At the r2SCAN+rVV10 level, amorphous Bi59Nb41 oxide (remark: a learned potential made the glass) shows a high-frequency relative permittivity (ε$_∞$) of 5.00 and a static dielectric constant of 32.6.